Calculated properties

Crystal  Space group  System  Functional  Result
Tl4Sc3NpSe8  No. 166  237Np Mössbauer spectrum  r2SCAN+rVV10  isomer shift (IS) at the Np site relative to NpAl2 18 mm/s
Cs4YNp3S8  No. 166  237Np Mössbauer spectrum  r2SCAN+rVV10  isomer shift (IS) at the Np site relative to NpAl2 22 mm/s
Rb3NpO4(OH)2·H2O  P21/c  237Np Mössbauer spectrum  DFT-r2SCAN  isomer shift (IS) at the Np site relative to NpAl2 -78 mm/s; quadrupole coupling eQV_zz at the Np site -133.87 mm/s; electric field gradient (EFG) Vzz at neptunium nuclei -68.4 ×10²¹ V/m²; asymmetry parameter η of the Np EFG tensor 0.09